First-principles data

Sr3Te2S (I4/mmm) / r2SCAN+rVV10 / isochoric molar heat capacity at 50 K: 71.4 J/(mol K) / isochoric molar heat capacity at 100 K: 118.8 J/(mol K) / isochoric molar heat capacity at 200 K: 140.4 J/(mol K) / isochoric molar heat capacity at 298 K: 145.2 J/(mol K) / isochoric molar heat capacity at 600 K: 148.8 J/(mol K) / isochoric molar heat capacity at 1000 K: 149.4 J/(mol K)
Ca2MnAlSe5 (Cmc21) / r2SCAN meta-GGA / isochoric molar heat capacity at 50 K: 79.2 J/(mol K) / isochoric molar heat capacity at 100 K: 151.2 J/(mol K) / isochoric molar heat capacity at 200 K: 198.9 J/(mol K) / isochoric molar heat capacity at 298 K: 211.5 J/(mol K) / isochoric molar heat capacity at 600 K: 221.4 J/(mol K) / isochoric molar heat capacity at 1000 K: 223.2 J/(mol K)
Sr2Pd4Ge3Sb (P-4m2) / r2SCAN meta-GGA / E_hull: 32 meV/atom / cohesive energy per atom: 4.14 eV per atom / total DOS at the Fermi energy: 0.45 per eV per atom / band value of the electronic specific heat coefficient: 10.5 mJ/(mol K²) / density: 7.54 g/cm³ / formation enthalpy with spin-orbit coupling: -0.721 eV per atom
Pd3Ge (I4/mcm), at 9 GPa / PBEsol+DMFT / electronic heat capacity coefficient: 1.360 mJ/(mol K²)
strontium orthogermanate (Sr2GeO4) (Ama2) / r2SCAN meta-GGA / S_vib at 50 K: 19.6 J/(mol K) / S_vib at 100 K: 57.4 J/(mol K) / S_vib at 200 K: 123.9 J/(mol K) / S_vib at 298 K: 175.7 J/(mol K) / S_vib at 600 K: 282.8 J/(mol K) / S_vib at 1000 K: 368.2 J/(mol K)
CuPd (P-6m2) / GGA-PBEsol / entropy (298.15 K): 69.44 J/(mol K)
amorphous Ge8Sb2Te11 / r2SCAN+rVV10 (remark: a learned potential made the glass) / vibrational entropy S_vib at 300 K: 5.63 k_B per atom / ZPE: 19.8 meV/atom
Sc6Ti7Ni16 (Fm-3m) / r2SCAN meta-GGA / E_hull: 0.0 meV/atom / cohesive energy per atom: 4.99 eV per atom / total DOS at the Fermi energy: 0.35 per eV per atom / band value of the electronic specific heat coefficient: 24.4 mJ/(mol K²) / density: 6.25 g/cm³
MgHfPtPd (F-43m) / PBEsol+DMFT / electronic heat capacity coefficient: 5.128 mJ/(mol K²)
Au3Zn4 (R-3m) / r2SCAN meta-GGA / E_hull: 8 meV/atom / cohesive energy per atom: 2.52 eV per atom / total DOS at the Fermi energy: 0.26 per eV per atom / band value of the electronic specific heat coefficient: 4.34 mJ/(mol K²) / density: 12.12 g/cm³ / formation enthalpy with spin-orbit coupling: -0.221 eV per atom
Sc2Ag12Al7 (P-3) / r2SCAN meta-GGA / E_hull: 59 meV/atom / cohesive energy per atom: 3.36 eV per atom / total DOS at the Fermi energy: 0.35 per eV per atom / band value of the electronic specific heat coefficient: 17.6 mJ/(mol K²) / density: 7.25 g/cm³
YPdPtAl (P-6m2) / r2SCAN meta-GGA / E_hull: 19 meV/atom / cohesive energy per atom: 5.50 eV per atom / total DOS at the Fermi energy: 0.51 per eV per atom / band value of the electronic specific heat coefficient: 4.76 mJ/(mol K²) / density: 9.27 g/cm³ / formation enthalpy with spin-orbit coupling: -1.114 eV per atom